{"compound": "diamond cubic Si", "system": "(Zn_Si + P_Si) complex", "method": "HSE06", "binding energy (positive if they attract) (P_Si(+1) + Zn_Si(-1) → P_Si–Zn_Si(0)) [eV]": 1.06, "binding energy (positive if they attract) (P_Si(+1) + Zn_Si(-2) → P_Si–Zn_Si(-1)) [eV]": 1.37}
{"compound": "HfSiO4", "space_group": "I41/amd", "system": "B on Si's site next to B on Si's site", "method": "r2SCAN", "remark": "the host may rearrange around B_Si–B_Si(+1); a lower state of B_Si–B_Si(+1) may be missing", "binding energy (positive if they attract) (B_Si(0) + B_Si(+1) → B_Si–B_Si(+1)) [eV]": 1.10}
{"compound": "low quartz (SiO2)", "system": "(H_i + F_O) complex", "method": "HSE06", "binding energy (positive if they attract) (Fermi level at the valence band's top) [eV]": -0.65, "binding energy (positive if they attract) (Fermi level at mid-gap) [eV]": 1.18, "binding energy (positive if they attract) (Fermi level at the conduction band's bottom) [eV]": -0.55}
{"compound": "CuAu-I ordered InGaAs2", "space_group": "#115", "system": "(H_i + Sn_In) complex, ordered mixed crystal", "method": "HSE06", "binding energy (positive if they attract) (Sn_In(+1) + H_i(+1) → Sn_In–H_i(+2)) [eV]": -0.28, "binding energy (positive if they attract) (Sn_In(+1) + H_i(+1) + 2 e⁻ → Sn_In–H_i(0)) [eV]": -0.01}
{"compound": "anatase TiO2", "system": "(Y_Ti + Y_Ti) complex", "method": "HSE06", "binding energy (positive if they attract) (Fermi level at mid-gap) [eV]": -0.11, "binding energy (positive if they attract) (Fermi level at the conduction band's bottom) [eV]": -0.11, "binding energy (positive if they attract) (between neutral defects) [eV]": 0.20}
{"compound": "monoclinic ZrO2", "system": "(F_i + F_O) complex", "method": "r2SCAN", "remark": "F_O–F_i can rearrange into a lower defect; the host may rearrange around F_i(0); F_i can rearrange into a lower defect", "binding energy (positive if they attract) (F_O(+1) + F_i(0) → F_O–F_i(+1)) [eV]": 0.09}
{"compound": "monoclinic Ga2O3", "system": "(N_O + C_O) complex", "method": "HSE06", "remark": "C_O–N_O(+4) may not be converged; the host may rearrange around C_O–N_O(+4)", "binding energy (positive if they attract) (C_O(+4) + N_O(0) → C_O–N_O(+4)) [eV]": 0.86}
{"compound": "monoclinic HfO2", "space_group": "#14", "system": "(Ca_Hf + Ca_Hf) complex", "method": "r2SCAN", "binding energy (positive if they attract) (Ca_Hf(-2) + Ca_Hf(-2) → Ca_Hf–Ca_Hf(-4)) [eV]": -0.75}